DFT results

We ran r2SCAN on the (11-20) surface of Ru2ZnSn [P63/mmc] (remark: on (11−20), O next to Zn, H to Ru) and found that its kinetic barrier to dissociation of surface-bound H2O with the r2SCAN meta-GGA is 0.43 eV and its r2SCAN transition-state energy for H2O dissociation is -0.06 eV.